Compound & Space group & Case & Method & Remark & Result \\
\hline
TiCoGe & P6$_{3}$mc & - & MACE-MPA-0 (machine-learned potential) & - & B$_{0}$ 161 GPa \\
Ba$_{3}$Si$_{2}$ & P4$_{3}$2$_{1}$2 & - & DFT-r2SCAN & - & effective mass of holes in the a–b plane 2.5 m0; c-axis hole effective mass 1.5 m0 \\
ZrNbAg & P4/nmm & - & DFT-r2SCAN & - & C11 189 GPa; C12 98.3 GPa; C13 104 GPa; C33 176 GPa; C44 44.2 GPa; C66 53.0 GPa \\
Ti$_{4}$Ta$_{2}$O$_{13}$ & Ima2 & - & r2SCANh & - & high-frequency relative permittivity 6.27; frequency of the lowest-lying optic mode at the zone centre -22 cm^-1; highest optical phonon frequency for q → 0 including the nonanalytic term 907 cm^-1 \\
Zr$_{5}$Ag & P4/mmm & - & DFT-r2SCAN & - & C11 153 GPa; C12 48.6 GPa; C13 82.7 GPa; C33 126 GPa; C44 60.6 GPa; C66 25.8 GPa \\
Fd-3m YPt2(110) on Pnma YAlO3(001) & - & - & r2SCAN+rVV10 with HSE06 band edges & this method failed a lab check: a barrier's change between two metals on one substrate & barrier height Φ$_{Bn}$ 2.91 eV; barrier height Φ$_{Bp}$ 4.45 eV \\
C$_{12}$H$_{8}$N$_{4}$S & C2/c & - & DFT-HSE06 & - & calculated band gap 3.56 eV \\
YBiV$_{2}$O$_{8}$ & I$\bar{4}$m2 & - & DFT-r2SCAN & - & ε(0) 22.4 \\
BaSi$_{7}$P$_{10}$ & P1 & at T = 300 K & DFT-r2SCAN & - & κ$_{lat}$ (a axis) 5.1 W/m-K; κ$_{L}$,b 4.5 W/m-K; lattice thermal conductivity κ$_{l}$ in the c direction 4.5 W/m-K \\
Bi$_{2}$O$_{2}$S & P$\bar{3}$m1 & - & DFT-r2SCAN & - & rigidity modulus 44.1 GPa; elastic modulus (E) 116 GPa; ν 0.32; ρ$_{calc}$ 8.66 g/cm³; bulk modulus 105 GPa; universal anisotropy index A^U 0.36 \\
ZrCoSi (101) surface & Pnma & Zr$_{2}$Si-terminated, with Co beneath & DFT-r2SCAN & - & direction-averaged surface stress (tensile positive) 1.0 N/m \\
IrAsP & P2$_{1}$/c & - & HSE06+SOC & - & σ/τ at zero doping and T = 600 K 1.9e-05 ×10¹⁸ per Ω m s; σ/τ at zero doping and T = 900 K 0.0027 ×10¹⁸ per Ω m s \\
Zr$_{2}$Rh$_{3}$Zn & P$\bar{3}$m1 & - & DFT-r2SCAN & - & E$_{f}$ -0.81 eV per atom \\
KB3S5 & P1 & -2.4% uniaxial strain along [010] & BEEF-vdW & - & calculated band gap 2.64 eV \\
AgTaS$_{3}$ & Cmcm & H at an interstitial site (H$_{\mathrm{i}}$), under the most favorable growth conditions for the defect & r2SCAN with HSE06 band edges & - & defect formation energy E^f for a mid-gap Fermi level 1.22 eV \\
Ag$_{4}$Au$_{5}$Al & P4/mmm & - & DFT-r2SCAN & - & interband ε$_{2}$ at 0.5 eV 95; interband ε$_{2}$ at 0.75 eV 53; interband ε$_{2}$ at 1 eV 25; interband ε$_{2}$ at 1.25 eV 14; interband ε$_{2}$ at 1.5 eV 13; interband ε$_{2}$ at 2 eV 8.1 \\
Tl2VF6 & C2/m & - & r2SCAN+U & - & abs(m$_{spin}$) on V (SOC) 0.78 μB; total spin magnetization with SOC 1.00 μB per formula unit \\
PbMgO3 & R3c & at 600 K & DFT-r2SCAN & - & κ$_{lat}$ (a axis) 4.5 W/m-K; κ$_{L}$,b 4.5 W/m-K; lattice thermal conductivity κ$_{l}$ in the c direction 5.2 W/m-K \\
Ag2Au3Ga & C2/c & - & DFT-r2SCAN & - & B$_{0}$ 120 GPa \\
K$_{2}$YbCdAs$_{2}$ & P$\bar{4}$m2 & - & r2SCAN+rVV10 & - & principal EFG component V$_{zz}$ at the As site -16.5 ×10²¹ V/m²; asymmetry parameter of the electric field gradient at As 0.82; magnitude of the As quadrupole coupling constant 124 MHz; position of the highest-frequency peak in the arsenic NQR spectrum 68.6 MHz \\
C$_{12}$H$_{16}$Br$_{2}$CuN$_{4}$O$_{4}$ & P2$_{1}$/c & - & r2SCAN+rVV10 & - & volume per atom 10.4 Å3/atom \\
HgGaCl$_{4}$ & P$\bar{1}$ & - & r2SCAN+rVV10 & - & energy above hull (E$_{hull}$) 0.0 meV/atom; cohesive energy E$_{c}$ 2.70 eV per atom; ρ$_{calc}$ 4.31 g/cm³; ΔE$_{f}$ with SOC -1.187 eV per atom \\
In8P5As2Sb & Amm2 & neutral H interstitial, 32-atom cell, from the pure elements & DFT-HSE06 & doubtful: it includes the strain energy of another functional's geometry & energy of formation 1.68 eV \\
In$_{3}$AsSe$_{6}$ & P$\bar{1}$ & - & r2SCAN+rVV10 and r2SCAN & - & average ħω_LO 21 meV \\